Calculated properties

Crystal; Space group; Functional; Cell volume (6 atoms) [Å³]
Au2 Y1; I4/mmm; LDA; 117.5